Crystal; Symmetry; Method; Result
Sm2Hf2O7 pyrochlore; -; PBE; "unit cell volume (88 atoms) 1210 Å³; volume per atom 13.75 Å³"
NaAs; P4/mmm; PBE+D3; "unit cell volume 38.96 Å³; number of formula units Z 1"